[DFT-HSE06] ordered ZnSe0.5Te0.5 (space group P3m1, no. 156), (11-20) surface, 8.3 Å thick: calculated band gap = 2.90 eV [expt.: bulk ZnSe0.5Te0.5 (alloy, F-43m): band gap 2.12 eV]
[DFT-r2SCAN] Cs2Cr3SnO12 (space group R32): total magnetic moment per atom = 0.00 Bohr magnetons per atom
[DFT-PBEsol] L12 ZrIr3, under biaxial strain of +3% in the (001) plane: bulk resistivity at room temperature = 11.1 μΩ-cm
[HSE03] LuAlO3 (lutetium orthoaluminate) (space group R-3, no. 148), keeping the ScAlO3 lattice: calculated band gap = 6.49 eV